Mg3BN3 [P4/mmm], +2% biaxial strain in the (001) plane, other dimensions held by TASK → calculated minimum direct band gap 1.677 eV
Li2HfF6 [P-31m], at 9 GPa by QSGW (remark: doubtful: the step to a band edge, which was taken from another method's bands, may not hold here) → calculated minimum direct band gap 14.12 eV
Cs3Ag2Cl [P4/mmm, No. 123] by SCAN0 → calculated minimum direct band gap 2.064 eV
Cs3CoH6 [Fm-3m], (110) surface, 9.3 Å film by DFT-HSE06 → calculated minimum direct band gap 2.624 eV